DFT results

K₃CrF₆ (space group Fm-3m, No. 225) was studied in r2SCAN+U and HSE06 (remark: has imaginary modes), where its ε∞ equals 1.99, its real part of the refractive index equals 1.41, its n_max − n_min equals 0.000, its sub-bandgap reflectance equals 0.029, its electronic polarizability equals 9.84 Å³ per formula unit and its maximum polar-mode LO frequency ωLO equals 615 cm^-1.
Li2Pb2O3 (space group I213) was studied in HSE, where its ε∞ equals 5.76, its lowest optical phonon frequency at Γ equals 58 cm^-1 and its highest zone-centre phonon wavenumber with the longitudinal-optical (LO) correction equals 584 cm^-1.
Within PBE0, lutetium borate (LuBO₃) (space group Imma, No. 74) is found to have an ε∞ of 3.37, a lowest optical phonon frequency at Γ of -187 cm^-1 and a highest zone-centre phonon wavenumber with the longitudinal-optical (LO) correction of 1467 cm^-1.
GdCuO₂ (space group R-3m, No. 166) was studied in HSE, where its ε∞ equals 4.16, its real part of the refractive index equals 2.04, its n_max − n_min equals 0.141, its sub-bandgap reflectance equals 0.117 and its electronic polarizability equals 7.84 Å³ per formula unit.
InTaF6 (space group P1) was studied in r²SCAN, where its ε∞ equals 2.69, its real part of the refractive index equals 1.64, its n_max − n_min equals 0.030, its sub-bandgap reflectance equals 0.059, its electronic polarizability equals 11.2 Å³ per formula unit and its maximum polar-mode LO frequency ωLO equals 681 cm^-1.
Within HSE, Sr2ZnGe2OS6 (space group P-421m) is found to have an ε∞ of 4.33, a real part of the refractive index of 2.08, a n_max − n_min of 0.066, a sub-bandgap reflectance of 0.123 and an electronic polarizability of 34.8 Å³ per formula unit.
Na₂Cu₃Ge₄O₁₂ (space group P-1, No. 2) was studied in r2SCAN and HSE06, where its ε∞ equals 3.24, its ionic contribution to the dielectric constant equals 5.64, its real part of the refractive index equals 1.80, its n_max − n_min equals 0.143, its sub-bandgap reflectance equals 0.082 and its electronic polarizability equals 26.3 Å³ per formula unit.
Tb₃ReO₇ (space group Amm2, No. 38) was studied in HSE, where its ε∞ equals 4.49, its real part of the refractive index equals 2.12, its n_max − n_min equals 0.036, its sub-bandgap reflectance equals 0.129 and its electronic polarizability equals 18.5 Å³ per formula unit.
CaMg₅Ta₂O₂N₆ (space group Pm, No. 6) was studied in r²SCAN, where its ε∞ equals 6.72, its lowest optical phonon frequency at Γ equals 99 cm^-1, its highest zone-centre phonon wavenumber with the longitudinal-optical (LO) correction equals 794 cm^-1 and its average frequency of the IR-active modes equals 245 cm^-1.
C₆H₄Cl₂N₂NiS (space group Pmma, No. 51) was studied in HSE, where its ε∞ equals 3.37, its real part of the refractive index equals 1.84, its n_max − n_min equals 0.267, its sub-bandgap reflectance equals 0.087 and its electronic polarizability equals 20.4 Å³ per formula unit.
Within HSE, SrPdPt2O6 (space group Cmmm) is found to have an ε∞ of 6.94, a real part of the refractive index of 2.63, a n_max − n_min of 0.176, a sub-bandgap reflectance of 0.202 and an electronic polarizability of 19.5 Å³ per formula unit.
Within HSEsol, fergusonite lanthanum niobate (space group C2/c, No. 15) is found to have an ε∞ of 4.28.
AlMoO3 (space group P21/m) was studied in HSE, where its ε∞ equals 3.95, its real part of the refractive index equals 1.99, its n_max − n_min equals 0.281, its sub-bandgap reflectance equals 0.109 and its electronic polarizability equals 7.06 Å³ per formula unit.
SrAl₃(BO₃)₄ (space group R32, No. 155) was studied in HSE, where its ε∞ equals 25.2, its real part of the refractive index equals 5.02, its n_max − n_min equals 4.192, its sub-bandgap reflectance equals 0.446 and its electronic polarizability equals 39.8 Å³ per formula unit.
post-perovskite CaPtO₃ was studied in HSE, where its ε∞ equals 5.68, its real part of the refractive index equals 2.38, its n_max − n_min equals 0.477, its sub-bandgap reflectance equals 0.167 and its electronic polarizability equals 8.31 Å³ per formula unit.
Within r²SCAN, Na2In2SiS6 (space group Cc) is found to have an ε∞ of 4.16, an ionic contribution to the dielectric constant of 3.48, a real part of the refractive index of 2.04, a n_max − n_min of 0.178, a sub-bandgap reflectance of 0.117 and an electronic polarizability of 34.0 Å³ per formula unit.
Within r²SCAN, K₂LiTaSe₂S₂ (space group Fmm2, No. 42) is found to have an ε∞ of 4.38.
Within r2SCANh, RaSrZr₂O₆ (space group P4/mmm, No. 123) is found to have an ε∞ of 4.19, a lowest optical phonon frequency at Γ of 9 cm^-1 and a highest zone-centre phonon wavenumber with the longitudinal-optical (LO) correction of 804 cm^-1.
LiFePO4 (space group Pnma) was studied in revPBE+D3 (remark: D3 may have made this false), where its ε∞ equals 3.70.
Within r2SCAN and r2SCAN+rVV10, Ca₄As₂Te (space group Fd-3m, No. 227) is found to have an ε∞ of 5.17, an ionic contribution to the dielectric constant of 3.80, a real part of the refractive index of 2.27, a n_max − n_min of 0.000, a sub-bandgap reflectance of 0.151 and an electronic polarizability of 33.8 Å³ per formula unit.
Within r2SCAN and r2SCAN+rVV10, Ag₂Al₂TeSe₃ (space group C2, No. 5) is found to have an ε∞ of 6.52, an ionic contribution to the dielectric constant of 2.20, a real part of the refractive index of 2.55, a n_max − n_min of 0.074, a sub-bandgap reflectance of 0.191 and an electronic polarizability of 31.8 Å³ per formula unit.
MgFe₃Cr₈O₁₆ (space group P-4m2, No. 115) was studied in HSE, where its ε∞ equals 4.64, its real part of the refractive index equals 2.15, its n_max − n_min equals 0.101, its sub-bandgap reflectance equals 0.134 and its electronic polarizability equals 38.5 Å³ per formula unit.
Mg3BiSb (space group P-1) was studied in r2SCAN and r2SCAN+rVV10, where its ε∞ equals 9.29, its ionic contribution to the dielectric constant equals 4.73, its real part of the refractive index equals 3.05, its n_max − n_min equals 0.015, its sub-bandgap reflectance equals 0.256 and its electronic polarizability equals 26.5 Å³ per formula unit.
Within HSE, Bi₂InCrO₆ (space group P2₁/c, No. 14) is found to have an ε∞ of 5.92, a real part of the refractive index of 2.43, a n_max − n_min of 0.044, a sub-bandgap reflectance of 0.174 and an electronic polarizability of 18.8 Å³ per formula unit.